First-principles data

At the G0W0@r2SCAN level, rock salt ScN in Fm-3m, #225 shows a G0W0 Fermi surface complexity factor for holes of 2.3, a G₀W₀ quasiparticle hole mass in the direction of smallest mass of 0.55 m₀, a hole mass mh at the G_0W_0 level (max. over directions) of 0.55 m₀, an assured p-type complexity factor calculated with G0W0 of 2.3 and an assured G0W0 hole DOS effective mass of 0.95 m₀.